{"formula": "Ba2AgAs", "sg": "R-3m", "xc": "r2SCAN+rVV10", "unit cell volume (hexagonal axes) [Å³]": 468.0, "number of atoms in the cell": 12, "volume per atom [Å³]": 39.00}
{"formula": "VOBr", "sg": "#59", "xc": "r2SCAN+D3(BJ)", "unit cell volume [Å³]": 107.7, "number of atoms in the cell": 6, "volume per atom [Å³]": 17.95}
{"formula": "Si3As4", "sg": "P-43m", "xc": "DFT (r2SCAN)", "cell volume (Z = 1) [Å³]": 151.2}
{"formula": "Zr₂C", "sg": "#12", "xc": "DFT (PBEsol)", "volume of the conventional unit cell [Å³]": 100.6, "number of atoms in the cell": 6, "volume per atom [Å³]": 16.77}
{"formula": "LaPt₂PdSi₂", "sg": "#164", "xc": "MACE-MPA-0 (machine-learned potential)", "volume of the conventional unit cell [Å³]": 109.1, "number of formula units Z": 1}
{"formula": "InGa₂N₂Sb", "sg": "#119", "xc": "DFT (PBEsol)", "unit cell volume [Å³]": 211.9, "number of atoms in the cell": 12}
{"formula": "Ba₂SnTaO₆", "sg": "#87", "xc": "DFT (r2SCAN)", "cell volume [Å³]": 298.4, "number of formula units Z": 2}
{"formula": "CaZnAsH", "sg": "R-3m", "xc": "DFT (r2SCAN)", "volume of the unit cell (hexagonal axes) [Å³]": 428.2, "number of formula units Z": 6}
{"formula": "MgSi30As34", "sg": "C2/m", "xc": "r2SCAN+rVV10", "cell volume V (130 atoms) [Å³]": 2939}
{"formula": "YPt₃Al₂", "sg": "#74", "xc": "DFT (r2SCAN)", "cell volume V [Å³]": 417.4, "number of formula units Z": 4}
{"formula": "CoPt", "sg": "#221", "xc": "DFT (PBE)", "volume of the unit cell [Å³]": 27.28, "number of atoms in the cell": 2}
{"formula": "1T-PtS₂", "xc": "GFN1-xTB (tight binding)", "remark": "doubtful: it relaxed to a cell whose proportions differ from the given one's by over 8%", "conventional cell volume [Å³]": 48.31, "number of formula units Z": 1}
{"formula": "BiSeI", "sg": "Cmc21", "xc": "DFT (LDA)", "cell volume V [Å³]": 391.9, "number of formula units Z": 4}
{"formula": "MgAg₉Ga₂", "sg": "#123", "xc": "DFT (r2SCAN)", "unit cell volume (Z = 1) [Å³]": 205.3}
{"formula": "AlO", "sg": "#44", "xc": "DFT (PBEsol)", "unit cell volume [Å³]": 116.9, "number of formula units Z": 4}
{"formula": "Ba2ThZr4N8", "sg": "I4/mmm", "xc": "DFT (r2SCAN)", "cell volume (30 atoms) [Å³]": 480.6, "volume per atom [Å³]": 16.02}
{"formula": "Sr₄Zn₃Ga", "sg": "#25", "xc": "DFT (r2SCAN)", "volume of the unit cell (Z = 1) [Å³]": 249.4, "volume per atom [Å³]": 31.17}
{"formula": "LiAlSi₂C₃", "sg": "#194", "xc": "DFT (r2SCAN)", "volume of the unit cell [Å³]": 147.3, "number of formula units Z": 2}
{"formula": "Na₄Li₂Co₂O₅", "sg": "#136", "xc": "r2SCAN+U", "cell volume V (Z = 2) [Å³]": 349.4}
{"formula": "SrMg₂Ti₂O₇", "sg": "#44", "xc": "r2SCAN+rVV10", "unit cell volume [Å³]": 263.5, "number of atoms in the cell": 24}
{"formula": "Y₄AuTe₃", "sg": "#166", "xc": "r2SCAN+rVV10", "volume of the conventional unit cell (hexagonal axes) [Å³]": 678.0, "number of atoms in the cell": 24}
{"formula": "WN", "sg": "P63mc", "xc": "DFT (PBEsol)", "unit cell volume [Å³]": 46.18, "number of formula units Z": 2}
{"formula": "Co₃AlF₁₂", "sg": "#229", "xc": "PBE+U", "unit cell volume [Å³]": 436.2, "number of formula units Z": 2}
{"formula": "ordered Zn₂PdGa₀.₅Al₀.₅", "sg": "#187", "xc": "DFT (r2SCAN)", "volume of the unit cell (8 atoms) [Å³]": 123.3}